Calculated properties

Ho₄Zr₃O₁₂ in P1̄ / DFT (r2SCAN) / closest Zr–O contact distance 2.06 Å / closest Ho–O contact distance 2.20 Å
Ba₅Sb₂O₂ in Amm2 / an optimally tuned hybrid (PBE-based, with a spin-orbit correction) / offset of the lowest direct gap above the band gap, calculated with the optimally tuned hybrid 0.00 eV